Computed values

compound, symmetry, theory, energy separation to the next valence band of the same spin [eV]
Sr₂IO₅, C2, r2SCAN, 1.11